DFT results

Formula  Symmetry  Functional  Remark  Transport spin polarization for the optimal current direction [%]  Largest altermagnetic band splitting [eV]  Mean altermagnetic band splitting [eV]
TiCo6Ge6  P6/mmm  r²SCAN  not an altermagnet  0.00  0.00  0.000
BaMn2P2  I4/mmm  r²SCAN  -  0.00  0.00  0.000